Computed values

With DFT-r2SCAN, we obtain for InSbO4 in F-43m, no. 216 a cell volume of 701.6 Å³ and a number of formula units Z of 4.
With DFT-PBEsol, we obtain for high-temperature hexagonal BaAl2O4 a unit-cell volume (Z = 2) of 206.8 Å³.
With SCAN, we obtain for KAlF4 in I-4m2 a cell volume V of 178.8 Å³, a number of atoms in the cell of 12 and a volume per atom of 14.90 Å³.
With DFT-r2SCAN, we obtain for CaMg2Pd in Cmcm a volume of the unit cell of 369.1 Å³ and a number of formula units Z of 4.
With DFT-PBE, we obtain for face-centered cubic Ru a cell volume V (4 atoms) of 55.29 Å³.
With r2SCAN+rVV10, we obtain for orthorhombic SnS in Pnma, no. 62 a unit cell volume (8 atoms) of 197.0 Å³ and a volume per atom of 24.63 Å³.
Calculations on PuZrSb in I4/mmm, no. 139 with r2SCAN+rVV10 yield a conventional cell volume of 313.7 Å³ and a number of atoms in the cell of 12.
With DFT-r2SCAN, we obtain for Li8ZrO6 in R-3 a unit cell volume (hexagonal axes) of 397.8 Å³ and a number of formula units Z of 3.